{"formula": "AgGa5Sn", "sg": "P4/mmm", "xc": "DFT (r2SCAN)", "density of states at the Fermi level [per eV per atom]": 0.42}
{"formula": "Sn6PbGeSi4", "sg": "C222", "xc": "DFT-LDA", "D(E) averaged from about 0.4 eV below to about 0.4 eV above EF [states/eV per atom]": 0.070, "mixing energy relative to Sn3GeSi2 and Sn3PbSi2 in the I-4m2 structure [meV per atom]": 4.641}
{"formula": "LaRuGeO", "sg": "P4/nmm, No. 129", "xc": "r²SCAN+rVV10", "La 5d PDOS per atom integrated over occupied states": 1.4, "lanthanum 5d band centre (filled states only, Fermi level at zero) [eV]": -3.83, "La 4f PDOS per atom integrated over occupied states": 0.2, "lanthanum 4f band centre (filled states only, Fermi level at zero) [eV]": -3.11, "Ru 4d PDOS per atom integrated over occupied states": 7.5, "ruthenium 4d band centre (filled states only, Fermi level at zero) [eV]": -2.04}
{"formula": "ordered In0.4Al0.6P (510) surface", "sg": "Cmc21, No. 36", "xc": "DFT (r2SCAN)", "surface energy γ [J m-2]": 0.78}
{"formula": "Zr2Ti2GeSi", "sg": "P4mm", "xc": "hybrid DFT (HSE06)", "D(E) averaged from about 0.2 eV below to about 0.2 eV above EF [states/eV per atom]": 0.665}
{"formula": "ZrW4O12", "sg": "I4/mmm, No. 139", "xc": "r²SCAN+U", "average Bader volume of Zr [Å3]": 9.8, "average Bader volume of W [Å3]": 10.0, "average Bader volume of O [Å3]": 13.6}
{"formula": "gallium mononitride (GaN)", "case": "Mn_Ga-Ga_i pair", "xc": "hybrid DFT (HSE06)", "remark": "Mn_Ga–Ga_i(+2) has rearranged away from the named sites", "total magnetisation (charge state +2) [Bohr magnetons]": 5}
{"formula": "Ti2WAl", "sg": "P4/mmm, No. 123", "xc": "PET-OMAD-S (machine-learned potential)", "atomic volume [Å3/atom]": 15.8}